Computed values

Crystal & Symmetry & Case & Theory & Formation energy from the elements [eV per atom] \\
\hline
Nb$_{0.5}$Ti$_{0.5}$NiP & No. 62 & configurationally random alloy & DFT (r2SCAN) & -1.02 \\
ZrTaNb$_{2}$ & No. 123 & - & DFT (r2SCAN) & 0.07 \\